Calculated properties

YMg2Sn2 (Cmcm, No. 63); DFT (r2SCAN); plasma frequency 4.34 eV; rms Fermi velocity 7.87 ×10⁵ m/s; resistivity times mean free path 21.5 ×10⁻¹⁶ Ω m²; lowest plasma frequency 3.45 eV; highest plasma frequency 4.86 eV; resistivity times mean free path along best axis 18.0 ×10⁻¹⁶ Ω m²
Pd2PtAl (I4/mcm, No. 140); DFT (r2SCAN); shear modulus 58.6 GPa; Young's modulus 160 GPa; Poisson ratio 0.37; density 12.4 g/cm³; hydrostatic bulk modulus 198 GPa; universal anisotropy index 1.1